Computed values

[PET-OMAD-S+D3(BJ) (machine-learned potential)] Pb2ZrSnO6 (Fmm2, No. 42): volume of the conventional unit cell = 549.3 Å³, number of atoms in the cell = 40